Simulation summary

trigonal Ta2C(01-11) on a cubic BP(110) substrate | r2SCAN+rVV10 (remark: this method failed a lab check: work of separation) | W_sep: 2.49 J m⁻²
Lu3O3P [No. 12] | r2SCAN | m_h* (∥ b): 0.14 m_e | valence-band hole effective mass at an angle of 4° to the reciprocal axis a*: 3.3 m_e | valence-band hole effective mass at an angle of 4° to c: 7.3 m_e